Calculated properties

* orthorhombic K<sub>3</sub>SbS<sub>4</sub>: r2SCAN+rVV10 net moment 0.00 μB/atom